DFT results

crystal & symmetry & theory & result \\
\hline
Cr2S3 & R-3c & r²SCAN & mean atomic volume 17.1 Å3/atom \\
MnFe3Al4 & P4/mmm & r²SCAN & elastic constant C$_{11}$ 316 GPa; elastic constant C$_{12}$ 1.7 GPa; elastic constant C$_{13}$ 84.3 GPa; elastic constant C$_{33}$ 201 GPa; elastic constant C$_{44}$ 103 GPa; elastic constant C$_{66}$ 19.3 GPa \\
AlCOSc & P6$_{3}$mc & DD-r2SCANH & calculated electronic band gap 2.39 eV \\
GeK$_{2}$OS$_{2}$ & C2/m & r2SCAN+rVV10 & DOS effective mass m$_{d}$* of the conduction band 0.45 m0; effective density of states at the conduction band edge at 300 K 7.6e+18 cm^-3; energy distance from the lowest conduction band to the next 1.28 eV; hole effective mass m$_{h}$* 2.9 m0; density of states effective mass of holes 5.3 m0; 300 K effective density of valence-band states N$_{V}$ 3.1e+20 cm^-3 \\